Computed values

According to r2SCAN shifted to the HSE06 gap, PuF3 (space group P63/mmc) has an optical absorption edge at 1 μm⁻¹ (direct transitions only) of 3.85 eV, a calculated optical absorption onset relative to Eg of 0.11 eV, an optical absorption edge at 10 μm⁻¹ (direct transitions only) of 7.22 eV, a coefficient of direct absorption for 589 nm light of 0.00 per μm and a photovoltaic efficiency limit of a 0.5 μm film from direct optical transitions of 0.2 %.
At the r2SCAN+U shifted to the HSE06 gap level, BaCoNbO5 (space group C2/c) shows an optical absorption edge at 1 μm⁻¹ (direct transitions only) of 2.77 eV, a calculated optical absorption onset relative to Eg of 0.11 eV, an optical absorption edge at 10 μm⁻¹ (direct transitions only) of 3.35 eV, a coefficient of direct absorption for 589 nm light of 0.00 per μm and a photovoltaic efficiency limit of a 0.5 μm film from direct optical transitions of 6.5 %.
According to r2SCAN+rVV10 shifted to the HSE06 gap, KNaZnCl4 (space group P21/m) has an optical absorption edge at 1 μm⁻¹ (direct transitions only) of 6.02 eV, a calculated optical absorption onset relative to Eg of 0.06 eV, an optical absorption edge at 10 μm⁻¹ (direct transitions only) of 6.77 eV, a coefficient of direct absorption for 589 nm light of 0.00 per μm and a photovoltaic efficiency limit of a 0.5 μm film from direct optical transitions of 0.0 %.
At the r2SCAN+rVV10 shifted to the HSE06 gap level, TlCu2IBr2 (space group P21/m) shows an optical absorption edge at 1 μm⁻¹ (direct transitions only) of 3.58 eV, a calculated optical absorption onset relative to Eg of 0.44 eV, an optical absorption edge at 10 μm⁻¹ (direct transitions only) of 3.83 eV, a coefficient of direct absorption for 589 nm light of 0.00 per μm and a photovoltaic efficiency limit of a 0.5 μm film from direct optical transitions of 1.1 %.
According to r2SCAN shifted to the HSE06 gap, La2(HPO3)3 (space group Pnma) has an optical absorption edge at 1 μm⁻¹ (direct transitions only) of 7.37 eV, a calculated optical absorption onset relative to Eg of 0.08 eV, an optical absorption edge at 10 μm⁻¹ (direct transitions only) of 7.58 eV, a coefficient of direct absorption for 589 nm light of 0.00 per μm and a photovoltaic efficiency limit of a 0.5 μm film from direct optical transitions of 0.0 %.
According to r2SCAN+rVV10 shifted to the HSE06 gap, C12H8O2S (space group P21) has an optical absorption edge at 1 μm⁻¹ (direct transitions only) of 4.25 eV, a calculated optical absorption onset relative to Eg of 0.22 eV, an optical absorption edge at 10 μm⁻¹ (direct transitions only) of 4.97 eV, a coefficient of direct absorption for 589 nm light of 0.00 per μm and a photovoltaic efficiency limit of a 0.5 μm film from direct optical transitions of 0.0 %.
According to r2SCAN shifted to the HSE06 gap, Ca5TiSn4(BO3)10 (space group P-1) has an optical absorption edge at 1 μm⁻¹ (direct transitions only) of 5.05 eV, a calculated optical absorption onset relative to Eg of 0.05 eV, an optical absorption edge at 10 μm⁻¹ (direct transitions only) of 5.15 eV, a coefficient of direct absorption for 589 nm light of 0.00 per μm and a photovoltaic efficiency limit of a 0.5 μm film from direct optical transitions of 0.0 %.
According to r2SCAN+rVV10 shifted to the HSE06 gap, C4H6N2O (space group C2/c) has an optical absorption edge at 1 μm⁻¹ (direct transitions only) of 5.87 eV, a calculated optical absorption onset relative to Eg of 0.11 eV, an optical absorption edge at 10 μm⁻¹ (direct transitions only) of 5.95 eV, a coefficient of direct absorption for 589 nm light of 0.00 per μm and a photovoltaic efficiency limit of a 0.5 μm film from direct optical transitions of 0.0 %.
According to r2SCAN+U shifted to the HSE06 gap, CdFeF5 (space group C2/c) has an optical absorption edge at 1 μm⁻¹ (direct transitions only) of 4.90 eV, a calculated optical absorption onset relative to Eg of 0.33 eV, an optical absorption edge at 10 μm⁻¹ (direct transitions only) of 5.99 eV, a coefficient of direct absorption for 589 nm light of 0.00 per μm and a photovoltaic efficiency limit of a 0.5 μm film from direct optical transitions of 0.0 %.
According to r2SCAN shifted to the HSE06 gap, CsTlHg2F8 (space group P2/m) has an optical absorption edge at 1 μm⁻¹ (direct transitions only) of 4.27 eV, a calculated optical absorption onset relative to Eg of 0.70 eV, an optical absorption edge at 10 μm⁻¹ (direct transitions only) of 5.16 eV, a coefficient of direct absorption for 589 nm light of 0.00 per μm and a photovoltaic efficiency limit of a 0.5 μm film from direct optical transitions of 0.0 %.
According to r2SCAN+rVV10 shifted to the HSE06 gap, RbMgScBr6 (space group P-31c) has an optical absorption edge at 1 μm⁻¹ (direct transitions only) of 4.76 eV, a calculated optical absorption onset relative to Eg of 0.01 eV, an optical absorption edge at 10 μm⁻¹ (direct transitions only) of 4.82 eV, a coefficient of direct absorption for 589 nm light of 0.00 per μm and a photovoltaic efficiency limit of a 0.5 μm film from direct optical transitions of 0.0 %.
According to r2SCAN+rVV10 shifted to the HSE06 gap, KNaLiBr3 (space group P21/m) has an optical absorption edge at 1 μm⁻¹ (direct transitions only) of 5.59 eV, a calculated optical absorption onset relative to Eg of 0.05 eV, an optical absorption edge at 10 μm⁻¹ (direct transitions only) of 6.63 eV, a coefficient of direct absorption for 589 nm light of 0.00 per μm and a photovoltaic efficiency limit of a 0.5 μm film from direct optical transitions of 0.0 %.
According to r2SCAN+rVV10 shifted to the HSE06 gap, RbLiSr2Br6 (space group R3) has an optical absorption edge at 1 μm⁻¹ (direct transitions only) of 5.76 eV, a calculated optical absorption onset relative to Eg of 0.03 eV, an optical absorption edge at 10 μm⁻¹ (direct transitions only) of 6.57 eV, a coefficient of direct absorption for 589 nm light of 0.00 per μm and a photovoltaic efficiency limit of a 0.5 μm film from direct optical transitions of 0.0 %.
At the r2SCAN shifted to the HSE06 gap level, Na2GaRhO4 (space group P2/m) shows an optical absorption edge at 1 μm⁻¹ (direct transitions only) of 3.92 eV, a calculated optical absorption onset relative to Eg of 0.54 eV, an optical absorption edge at 10 μm⁻¹ (direct transitions only) of 4.20 eV, a coefficient of direct absorption for 589 nm light of 0.00 per μm and a photovoltaic efficiency limit of a 0.5 μm film from direct optical transitions of 0.1 %.
According to r2SCAN+rVV10 shifted to the HSE06 gap, C9H10N2O (space group P-1) has an optical absorption edge at 1 μm⁻¹ (direct transitions only) of 3.87 eV, a calculated optical absorption onset relative to Eg of 0.06 eV, an optical absorption edge at 10 μm⁻¹ (direct transitions only) of 3.88 eV, a coefficient of direct absorption for 589 nm light of 0.00 per μm and a photovoltaic efficiency limit of a 0.5 μm film from direct optical transitions of 0.1 %.
At the r2SCAN+U shifted to the HSE06 gap level, CoPtTaO6 (space group P42nm) shows an optical absorption edge at 1 μm⁻¹ (direct transitions only) of 3.08 eV, a calculated optical absorption onset relative to Eg of 0.42 eV, an optical absorption edge at 10 μm⁻¹ (direct transitions only) of 3.74 eV, a coefficient of direct absorption for 589 nm light of 0.00 per μm and a photovoltaic efficiency limit of a 0.5 μm film from direct optical transitions of 3.5 %.